Computed values

NaAgRhF6 (P42nm) was studied in r²SCAN, where its mean Bader effective charge Q_B of Na equals 0.91 e, its mean Bader effective charge Q_B of Ag equals 1.04 e, its mean Bader effective charge Q_B of Rh equals 1.90 e and its mean Bader effective charge Q_B of F equals -0.64 e. Within r2SCAN+U+rVV10, Na3Tl3MnI8 (R-3m) is found to have a mean Bader effective charge Q_B of Na of 0.86 e, a mean Bader effective charge Q_B of Tl of 0.60 e, a mean Bader effective charge Q_B of Mn of 1.24 e and a mean Bader effective charge Q_B of I of -0.70 e. Within r²SCAN, La6RhAu2 (P21/c) is found to have a mean Bader effective charge Q_B of La of 0.96 e, a mean Bader effective charge Q_B of Rh of -1.78 e and a mean Bader effective charge Q_B of Au of -1.99 e. Within r2SCAN+rVV10, C2H4Cl2HgN4 (P21/c) is found to have a mean Bader effective charge Q_B of Hg of 0.91 e, a mean Bader effective charge Q_B of C of 0.53 e, a mean Bader effective charge Q_B of N of -0.46 e, a mean Bader effective charge Q_B of H of 0.21 e and a mean Bader effective charge Q_B of Cl of -0.48 e.